Sn2ZnCdCs4 (space group No. 12)
functional: r2SCAN
E_form: -0.28 eV atom⁻¹

AlIn3As4 (space group No. 215), As(In)
functional: r2SCAN+rVV10 with HSE06 band edges
no-phonon line energy for electron trapping by the defect in charge state +2: 0.69 eV
relaxation energy for electron capture in charge state +2: 0.18 eV
avg. phonon energy (e⁻ capture at q = +2): 24 meV
lower bound on the HR factor for electron capture at charge +2: 7.6
classical energy barrier to non-radiative electron capture by the defect in charge state +2: 0.36 eV
luminescence band maximum for radiative capture of an electron by the defect with charge +2: 0.51 eV

NbRhO4 (space group No. 109)
functional: r2SCAN
max. EO coefficient rij: 8.91 pm/V
(n³r)_max: 227 pm/V
maximum electro-optic figure of merit n³r/ε (ε along the field): 4.88 pm/V

Bi2ScNaO6 (space group No. 146), -3% biaxial strain in the (0001) plane
functional: r2SCAN+D3(BJ)
strain-induced change in total energy: 17.70 meV/atom
average in-plane stress (tensile positive): -6.838 GPa

NaRbO (space group No. 129)
functional: r2SCAN
√⟨u_c²⟩ of Rb at 298 K: 0.135 Å
r.m.s. amplitude of thermal vibration of Rb transverse to the c-axis at T = 298 K: 0.157 Å
√⟨u_c²⟩ of Na at 298 K: 0.131 Å
r.m.s. amplitude of thermal vibration of Na transverse to the c-axis at T = 298 K: 0.112 Å
√⟨u_c²⟩ of O at 298 K: 0.120 Å
r.m.s. amplitude of thermal vibration of O transverse to the c-axis at T = 298 K: 0.113 Å

FeNa6H8 (space group No. 225)
functional: r2SCAN
density of states effective mass for electrons: 1.6 m_0
conduction band effective density of states Nc at 300 K: 5.2e+19 per cm³
energy separation to the next conduction band: 2.06 eV
effective mass of a hole (m*h): 20 m_0
mh* (DOS): 32 m_0
valence band effective density of states Nv at 300 K: 4.6e+21 per cm³

VFe2Al (space group Fm-3m), +0.5% biaxial strain in the (001) plane
functional: LDA
mean atomic volume: 10.9 A^3/atom

Ti3MoCuNi (space group I4/mmm)
functional: PBEsol
DOS near EF (about ±0.4 eV): 1.088 states/eV per atom

ScGeBiTe4, two-dimensional structure
functional: HSE06
calculated lowest direct bandgap: 1.277 eV
orientationally averaged effective hole mass (harmonic average): 0.391 m_0

CuSeO3 (space group C2/m)
functional: r2SCAN+SOC
Cu orbital moment for magnetization along the b axis: 0.028 μ_B
local orbital moment on Cu with [−0.19 0 1] as the spin quantisation axis: 0.028 μ_B

Nb3N2 (space group Immm)
functional: rev-vdW-DF2
theoretical density: 8.25 g cm⁻³
ΔE vs. competing phases: 74 meV/atom
total DOS at the Fermi energy: 0.57 per eV per atom

LaCuMnSe3 (space group P21/m)
functional: r2SCAN
compression modulus: 59 GPa